CaGeO2(O2) [P21/c] was studied in r2SCAN+rVV10, where its unit-cell volume (Z = 4) equals 264.5 Å³. ZnInNO [Pmc21] was studied in PBEsol, where its unit-cell volume (8 atoms) equals 108.8 Å³. the V-Pd compound VPd3 [P63/mmc] was studied in r²SCAN, where its unit-cell volume (Z = 2) equals 115.7 Å³. Within r2SCAN+D3(BJ), Na2Ba2UO2S4 [P-1] is found to have a unit-cell volume (11 atoms) of 252.3 Å³ and a volume per atom of 22.94 Å³. the Ti-Nb-Cd compound TiNb2Cd [P42/mmc] was studied in r2SCAN+D3(BJ)-ATM, where its unit-cell volume equals 143.8 Å³ and its number of formula units Z equals 2. Within r²SCAN, barium magnesium oxide (Ba2Mg3O5) [Cmc21] is found to have a unit-cell volume (Z = 16) of 2322 Å³. Within r²SCAN, barium calcium copper oxide (Ba4CaCu3O8) [I4/mmm] is found to have a unit-cell volume of 526.7 Å³ and a number of formula units Z of 2. the Ba-Ir-Ga compound BaIr3Ga2 [P6/mmm] was studied in r²SCAN, where its unit-cell volume (6 atoms) equals 110.2 Å³ and its volume per atom equals 18.36 Å³. bismuth gallium nitride (BiGa26N27) [Fm-3m] was studied in r2SCANh, where its unit-cell volume equals 2071 Å³ and its number of atoms in the cell equals 216. Within r2SCAN+rVV10, LaIO4 [Cc] is found to have a unit-cell volume (72 atoms) of 1101 Å³. Within PET-MAD-S 1.6 (machine-learned potential), barium palladium phosphide (BaPdP) [P63/mmc] is found to have a unit-cell volume of 145.6 Å³, a number of atoms in the cell of 6 and a volume per atom of 24.27 Å³. CdZnSSe [Pmm2] was studied in Stillinger-Weber (force field), where its unit-cell volume equals 94.99 Å³, its number of atoms in the cell equals 4 and its volume per atom equals 23.75 Å³.